At the WC level, TiRhCu₂ (P4/mmm, tetragonal) shows a volume of 13.0 Å³ per atom.
According to DFT-r2SCAN, Ti₆MoAl₅ (Cmmm, orthorhombic) has a states at the Fermi level of 0.79 per eV per atom.
According to r2SCAN+rVV10 with HSE06 band edges, Cc Cu2GeSe3(010) on F-43m InSb(110) has a valence offset (film less substrate) of 0.06 eV and a conduction offset (film less substrate) of 0.45 eV.
According to DFT-r2SCAN, BaIn4Sn3 (P4/mmm) has an interband ε2 (3 eV) of 16 and an interband ε2 (5 eV) of 3.5.
At the DFT-r2SCAN level, Zr₂Ti₂SbAs (I4mm, tetragonal) shows a field gradient Vzz (Ti) of -2.88 ×10²¹ V/m², a field gradient's asymmetry (Ti) of 0.31, a quadrupole coupling size (Ti) of 17.2 MHz, a highest NQR line (Ti) of 3.66 MHz, a field gradient Vzz (Sb) of 3.94 ×10²¹ V/m² and a field gradient's asymmetry (Sb) of 0.00.
According to DFT-r2SCAN, Nb₁₂AlSn₃ (Pmmm, orthorhombic) has a colour CIELAB (L*) of 79, a colour CIELAB (a*) of 2, a colour CIELAB (b*) of 1 and a colour CIELAB (C*) of 2.
At the HSE06 + spin-orbit coupling level, electrons in TiP-type HfAs (P63/mmc) shows a Seebeck coefficient at 900 K (doping 1e+18 per cm³) of -29 μV/K, a Seebeck coefficient at 900 K (doping 1e+19 per cm³) of -29 μV/K, a Seebeck coefficient at 900 K (doping 1e+20 per cm³) of -31 μV/K and a Seebeck coefficient at 900 K (doping 1e+21 per cm³) of -43 μV/K.
At the DFT-r2SCAN level, CaAu₂Al₂ (I4/mmm, tetragonal) shows a colour CIELAB (L*) of 84, a colour CIELAB (a*) of 7, a colour CIELAB (b*) of 3 and a colour CIELAB (C*) of 8.
According to DFT-r2SCAN, MgAlSiBAs4 (I-4) has a shear modulus of 48 GPa and a Young's modulus of 121 GPa.
At the DFT-r2SCAN level, Ba₅SrIn₃ (P6₃/mcm, hexagonal) shows a states at the Fermi level per eV per atom of its element (Ba 5d) of 0.81, a states at the Fermi level per eV per atom of its element (Sr 4d) of 0.56, a states at the Fermi level per eV per atom of its element (In 5s) of 0.015 and a states at the Fermi level per eV per atom of its element (In 5p) of 1.58.
At the DFT-r2SCAN level, Au₈AlGe₂ (Immm, orthorhombic) shows a states at the Fermi level per eV per atom of its element (Au 5d) of 0.091, a states at the Fermi level per eV per atom of its element (Al 3p) of 0.35, a states at the Fermi level per eV per atom of its element (Ge 4s) of 0.12 and a states at the Fermi level per eV per atom of its element (Ge 4p) of 0.37.
At the DFT-r2SCAN level, ZrTi₄Rh (C2/m, monoclinic) shows an electrons per atom (filled shells, Zr 4d) of 3.2, a band centre from the Fermi level (filled shells, Zr 4d) of -1.91 eV, an electrons per atom (filled shells, Ti 3d) of 2.9, a band centre from the Fermi level (filled shells, Ti 3d) of -1.41 eV, an electrons per atom (filled shells, Rh 4d) of 8.3 and a band centre from the Fermi level (filled shells, Rh 4d) of -3.50 eV.